First-principles data

Task: estimate the r2SCAN+U result for A-site-ordered perovskite YbCu3Mn4O12.
Answer: net moment 0.45 μB per atom

Task: estimate the DFT-r2SCAN result for Co3CuN in Pm-3m.
Answer: net moment 0.98 μB per atom

Q: What does DFT-r2SCAN give for YTi4N6 in Cmcm, No. 63?
A: The net moment is 0.00 μB per atom.

Q: What does DFT-r2SCAN give for Ti5MnIr6 in P2/m, No. 10?
A: The net moment is 0.00 μB per atom.

Q: What does r2SCAN+rVV10 give for Cs3ScPu2Se6 in C2/m?
A: The net moment is 0.83 μB per atom.

Q: What does DFT-r2SCAN give for BaCuMnSe3 in Cmcm, No. 63?
A: The net moment is 0.67 μB per atom.

Task: estimate the r2SCAN+rVV10 result for RbNp2SbS8 in Cm, No. 8.
Answer: net moment 0.50 μB per atom

Task: estimate the DFT-PBEsol result for CoCu2 in P-3m1, No. 164 (-3% biaxial strain in the (0001) plane).
Answer: net moment 0.46 μB per atom

Q: What does DFT-r2SCAN give for La2NiIr3Sn4 in P-4m2, No. 115?
A: The net moment is 0.00 μB per atom.

Q: What does DFT-r2SCAN give for Ni9Sb2As in P4/mmm, No. 123?
A: The net moment is 0.08 μB per atom.

Task: estimate the DFT-HSE06 result for Cs4MnFe3O8 in P42/m, No. 84.
Answer: net moment 0.06 μB per atom

Q: What does r2SCAN+U give for Na2CaNpF8 in I-4m2, No. 119?
A: The net moment is 0.25 μB per atom.

Task: estimate the DFT-PBEsol result for MnCo7 in Fm-3m, No. 225 (at 9 GPa).
Answer: net moment 1.35 μB per atom

Task: estimate the DFT-r2SCAN result for VPd3Pt3 in P63/m, No. 176.
Answer: net moment 0.00 μB per atom

Q: What does r2SCAN+rVV10 give for KCdNpCl6 in P-31c, No. 163?
A: The net moment is 0.44 μB per atom.

Task: estimate the DFT-r2SCAN result for Ba6NiGe14Si9O54 in P3, No. 143.
Answer: net moment 0.00 μB per atom

Task: estimate the r2SCAN+rVV10 result for Rb6PdGe4Cl24 in Cm, No. 8.
Answer: net moment 0.00 μB per atom

Q: What does r2SCAN+U+rVV10 give for Cs2VIBr5 in I4mm, No. 107?
A: The net moment is 0.11 μB per atom.

Q: What does HSEsol give for LiYMg2Cd4Te8 in P-3m1, No. 164?
A: The net moment is 0.00 μB per atom.

Task: estimate the DFT-r2SCAN result for Nb4Cu3 in P6/mmm.
Answer: net moment 0.00 μB per atom

Task: estimate the mBEEF result for Rb2AgHoF6 in P4/mcc.
Answer: net moment 0.40 μB per atom

Task: estimate the DFT-r2SCAN result for trirutile CuTa2O6.
Answer: net moment 0.00 μB per atom

Task: estimate the DFT-r2SCAN result for L21 Ni2TiSn.
Answer: net moment 0.00 μB per atom

Q: What does DFT-r2SCAN give for Ni9Ge in P4/mmm, No. 123 (remark: the magnetic order is undecided)?
A: The net moment is 0.51 μB per atom.

Task: estimate the DFT-r2SCAN result for Ni5Ag in P4/mmm.
Answer: net moment 0.58 μB per atom

Q: What does OFR2 give for Ta5Mn4Co in P4/mmm, No. 123?
A: The net moment is 0.16 μB per atom.

Q: What does r2SCAN+rVV10 give for NdGa6 in P4/nbm, No. 125 (remark: 4f moments left out)?
A: The net moment is 0.00 μB per atom.

Task: estimate the DFT-r2SCAN result for Ge2TaMoN5 in P-6m2, No. 187.
Answer: net moment 0.00 μB per atom

Task: estimate the DFT-r2SCAN result for MgSe2O5 in Pbcn.
Answer: net moment 0.00 μB per atom

Task: estimate the DFT-r2SCAN result for Zr2Cr2Si2C in C2/m, No. 12.
Answer: net moment 0.00 μB per atom

Q: What does DFT-HSE06 give for LiMnPO in Pmma, No. 51?
A: The net moment is 0.00 μB per atom.

Q: What does DFT-r2SCAN give for Y8Si in P4/mmm?
A: The net moment is 0.00 μB per atom.